ScHfSnN [P-3m1]
functional: PET-OMAD-S (machine-learned potential)
elastic constant C44: 72.21 GPa
Poisson's ratio (Hill average): 0.279
longitudinal speed of sound in a polycrystal: 4.843 km/s
transverse speed of sound in a polycrystal: 2.683 km/s
elastic Debye temperature: 350.6 K

CdHg3Tl4Cl4 [I-42m]
functional: HSE06
formation energy: -0.65 eV per atom

BaAuIn2Al [I4mm]
functional: r²SCAN
shear modulus: 30.0 GPa
Young's modulus: 76.4 GPa
Poisson ratio: 0.27
density: 7.53 g/cm³
hydrostatic bulk modulus: 56.3 GPa
universal anisotropy index: 0.37

La3RuAl3Ge2 [P-62m]
functional: r²SCAN
colour CIELAB (L*): 77
colour CIELAB (a*): -1
colour CIELAB (b*): -2
colour CIELAB (C*): 3

TlPbPO4 [P2_1/m]
functional: r2SCAN + spin-orbit coupling
valence spin splitting: 0.00 meV
valence spin splitting coefficient α: 0.00 eV Å
conduction spin splitting: 0.00 meV
conduction spin splitting coefficient α: 0.00 eV Å

C11H8IN3O2 [P-1]
functional: r2SCAN+rVV10
mean Bader basin volume (C): 10.1 Å³
mean Bader basin volume (H): 5.2 Å³
mean Bader basin volume (O): 16.8 Å³
mean Bader basin volume (N): 16.4 Å³
mean Bader basin volume (I): 44.7 Å³

Rb2UTe3O12 [R-3m]
functional: r²SCAN
net magnetic moment: 0.00 μB per atom

Sr2InAl3 [Cm]
functional: r²SCAN
states at the Fermi level per eV per atom of its element (Sr 4d): 0.19
states at the Fermi level per eV per atom of its element (In 5s): 0.032
states at the Fermi level per eV per atom of its element (In 5p): 0.13
states at the Fermi level per eV per atom of its element (Al 3p): 0.15

Y6CdSi2S14 [P3]
functional: r2SCAN shifted to the HSE06 gap
refractive index at long wavelengths: 2.53
electronic permittivity: 6.39
refractive index at 589 nm: 2.66
birefringence at long wavelengths: 0.010
birefringence at 589 nm: 0.008
Abbe number: 15

Ba2SrIn2As4 [C2/m]
functional: r2SCAN+rVV10
shear modulus: 23.0 GPa
Young's modulus: 58.4 GPa
Poisson ratio: 0.27
density: 5.51 g/cm³
hydrostatic bulk modulus: 41.7 GPa
universal anisotropy index: 0.46

La2ZnRhO6 [P2_1/c]
functional: Meep, on r2SCAN with the gap of HSE06
wire-grid extinction ratio at 248 nm: 16.4 dB
wire-grid transmittance at 248 nm: 55 %

Ba2CuZnMn2F14 [C2/c]
functional: r2SCAN+U
effective density of valence states at 300 K: 1e+21 per cm³
distance to the next valence band of its spin: 0.00 eV
distance to the valence top of the other spin: 0.91 eV